Crystal & Space group & Case & expt. & Functional & Result \\
\hline
Ca2NbO6Ti & P21/c, #14 & - & - & a learned potential, harmonic, on a structure that the potential relaxed and DFT didn't & ratio of the lowest phonon gap's upper edge to its lower (1 if there is no gap) by a learned potential 1.03; zero-point energy by a learned potential 64.1 meV per atom; vibrational entropy at 298 K by a learned potential 183 J/(mol K) \\
Ca3NbO5 & P21/c, #14 & - & - & PET-MAD, harmonic, on a structure that the potential relaxed and DFT didn't & ratio of the lowest phonon gap's upper edge to its lower (1 if there is no gap) by a learned potential 1.06; zero-point energy by a learned potential 59.6 meV per atom; vibrational entropy at 298 K by a learned potential 174.6 J/(mol K) \\
WGeAs & C2/m & - & - & a learned potential, harmonic, on a structure that the potential relaxed and DFT didn't & ratio of the lowest phonon gap's upper edge to its lower (1 if there is no gap) by a learned potential 1; zero-point energy by a learned potential 34.3 meV per atom; vibrational entropy at 298 K by a learned potential 90.3 J/(mol K) \\
As16Cd14Mg2SnSr7 & P-3m1, #164 & element: Sn & - & a learned potential, harmonic, on a structure that the potential relaxed and DFT didn't & ratio of the lowest phonon gap's upper edge to its lower (1 if there is no gap) by a learned potential 1.14; zero-point energy by a learned potential 23.6 meV per atom; vibrational entropy at 298 K by a learned potential 1616 J/(mol K); mean frequency of Sn's vibrations by a learned potential 57 cm⁻¹; root-mean-square displacement of Sn along one axis at 298 K by a learned potential 0.178 Å \\
Os2Ti3Zn & P4/mmm, #123 & element: Ti & - & a learned potential, harmonic, on a structure that the potential relaxed and DFT didn't & ratio of the lowest phonon gap's upper edge to its lower (1 if there is no gap) by a learned potential 1.15; zero-point energy by a learned potential 38.2 meV per atom; vibrational entropy at 298 K by a learned potential 169.8 J/(mol K); mean frequency of Ti's vibrations by a learned potential 259 cm⁻¹; root-mean-square displacement of Ti along one axis at 298 K by a learned potential 0.060 Å \\
Cr2OSe4Si & R3m, #160 & - & - & PET-OMat, harmonic, on a structure that the potential relaxed and DFT didn't & ratio of the lowest phonon gap's upper edge to its lower (1 if there is no gap) by a learned potential 1.05; zero-point energy by a learned potential 44.9 meV per atom; vibrational entropy at 298 K by a learned potential 240.8 J/(mol K) \\
tantalum(III) nitride (TaN) & P-62m, #189 & - & TaN (phase not stated): standard entropy = 42.7 J/(mol K) (298 K) & a learned potential, harmonic, on a structure that the potential relaxed and DFT didn't & ratio of the lowest phonon gap's upper edge to its lower (1 if there is no gap) by a learned potential 2.2; zero-point energy by a learned potential 75.4 meV per atom; vibrational entropy at 298 K by a learned potential 35.8 J/(mol K) \\
Ba3Bi4Sn3 & P21/m, #11 & - & - & PET-MAD, harmonic, on a structure that the potential relaxed and DFT didn't & ratio of the lowest phonon gap's upper edge to its lower (1 if there is no gap) by a learned potential 1; zero-point energy by a learned potential 13.5 meV per atom; vibrational entropy at 298 K by a learned potential 545 J/(mol K) \\
Ba2CoCuN2 & P21/c, #14 & - & - & PET-OMat, harmonic, on a structure that the potential relaxed and DFT didn't & ratio of the lowest phonon gap's upper edge to its lower (1 if there is no gap) by a learned potential 1.06; zero-point energy by a learned potential 43.5 meV per atom; vibrational entropy at 298 K by a learned potential 196.2 J/(mol K) \\
SrLa2CuO5 & C2/m & - & - & PET-OMat, harmonic, on a structure that the potential relaxed and DFT didn't & ratio of the lowest phonon gap's upper edge to its lower (1 if there is no gap) by a learned potential 1; zero-point energy by a learned potential 46.3 meV per atom; vibrational entropy at 298 K by a learned potential 235.8 J/(mol K) \\
N5NbSrZr2 & Pnma, #62 & - & - & PET-MAD, harmonic, on a structure that the potential relaxed and DFT didn't & ratio of the lowest phonon gap's upper edge to its lower (1 if there is no gap) by a learned potential 1.07; zero-point energy by a learned potential 65.1 meV per atom; vibrational entropy at 298 K by a learned potential 179.1 J/(mol K) \\
B2RhSc3 & Pmmm, #47 & - & - & PET-OMat, harmonic, on a structure that the potential relaxed and DFT didn't & ratio of the lowest phonon gap's upper edge to its lower (1 if there is no gap) by a learned potential 1; zero-point energy by a learned potential 58.7 meV per atom; vibrational entropy at 298 K by a learned potential 137.4 J/(mol K) \\
Ba3Ir2O9 & P63/mmc, #194 & - & - & a learned potential, harmonic, on a structure that the potential relaxed and DFT didn't & ratio of the lowest phonon gap's upper edge to its lower (1 if there is no gap) by a learned potential 1.03; zero-point energy by a learned potential 58.3 meV per atom; vibrational entropy at 298 K by a learned potential 340 J/(mol K) \\
Rh2Sn6Ge & P-3m1 & - & - & PET-MAD, harmonic, on a structure that the potential relaxed and DFT didn't & ratio of the lowest phonon gap's upper edge to its lower (1 if there is no gap) by a learned potential 1.12; zero-point energy by a learned potential 24.1 meV per atom; vibrational entropy at 298 K by a learned potential 358.2 J/(mol K) \\
ordered Cd0.2Zn0.8O & Cmc21, #36 & - & - & PET-MAD, harmonic, on a structure that the potential relaxed and DFT didn't & ratio of the lowest phonon gap's upper edge to its lower (1 if there is no gap) by a learned potential 1; zero-point energy by a learned potential 56.1 meV per atom; vibrational entropy at 298 K by a learned potential 46.8 J/(mol K) \\
CrO6SbTi & P-421m, #113 & - & - & a learned potential, harmonic, on a structure that the potential relaxed and DFT didn't & ratio of the lowest phonon gap's upper edge to its lower (1 if there is no gap) by a learned potential 1.04; zero-point energy by a learned potential 78.3 meV per atom; vibrational entropy at 298 K by a learned potential 135.0 J/(mol K) \\
B2Mo4SiTc & I4/mcm, #140 & - & - & a learned potential, harmonic, on a structure that the potential relaxed and DFT didn't & ratio of the lowest phonon gap's upper edge to its lower (1 if there is no gap) by a learned potential 1.32; zero-point energy by a learned potential 53.6 meV per atom; vibrational entropy at 298 K by a learned potential 183.2 J/(mol K) \\
AuInGa2O6 & Cmmm & - & - & PET-MAD, harmonic, on a structure that the potential relaxed and DFT didn't & ratio of the lowest phonon gap's upper edge to its lower (1 if there is no gap) by a learned potential 1.09; zero-point energy by a learned potential 65.2 meV per atom; vibrational entropy at 298 K by a learned potential 203 J/(mol K) \\
Ti3ON & R3c & - & - & a learned potential, harmonic, on a structure that the potential relaxed and DFT didn't & ratio of the lowest phonon gap's upper edge to its lower (1 if there is no gap) by a learned potential 1.19; zero-point energy by a learned potential 68.7 meV per atom; vibrational entropy at 298 K by a learned potential 81.5 J/(mol K) \\
YZnGaO4 & Pnma & - & - & PET-MAD, harmonic, on a structure that the potential relaxed and DFT didn't & ratio of the lowest phonon gap's upper edge to its lower (1 if there is no gap) by a learned potential 1.05; zero-point energy by a learned potential 60.7 meV per atom; vibrational entropy at 298 K by a learned potential 148.4 J/(mol K) \\
Ge3LaSc2 & P-1, #2 & - & - & PET-MAD, harmonic, on a structure that the potential relaxed and DFT didn't & ratio of the lowest phonon gap's upper edge to its lower (1 if there is no gap) by a learned potential 1.03; zero-point energy by a learned potential 27.3 meV per atom; vibrational entropy at 298 K by a learned potential 217.8 J/(mol K) \\
MnS4Zn3 & I-42m, #121 & - & - & a learned potential, harmonic, on a structure that the potential relaxed and DFT didn't & ratio of the lowest phonon gap's upper edge to its lower (1 if there is no gap) by a learned potential 1.28; zero-point energy by a learned potential 39.8 meV per atom; vibrational entropy at 298 K by a learned potential 235.2 J/(mol K) \\
Al3F12MgNO & R3m, #160 & - & - & a learned potential, harmonic, on a structure that the potential relaxed and DFT didn't & ratio of the lowest phonon gap's upper edge to its lower (1 if there is no gap) by a learned potential 3.01; zero-point energy by a learned potential 72.0 meV per atom; vibrational entropy at 298 K by a learned potential 362 J/(mol K) \\
BaAl2ZrO6 & P-1 & - & - & PET-MAD, harmonic, on a structure that the potential relaxed and DFT didn't & ratio of the lowest phonon gap's upper edge to its lower (1 if there is no gap) by a learned potential 1.06; zero-point energy by a learned potential 73.2 meV per atom; vibrational entropy at 298 K by a learned potential 190 J/(mol K) \\